Within optB86b-vdW, Pd2In (C2/m, #12) is found to have an electronic DOS in a window of about ±0.2 eV centered on the Fermi energy of 0.298 states/eV per atom.

Within PBEsol, PtNi2Cu3 (Amm2, #38) is found to have an electronic DOS in a window of about ±0.2 eV centered on the Fermi energy of 0.709 states/eV per atom.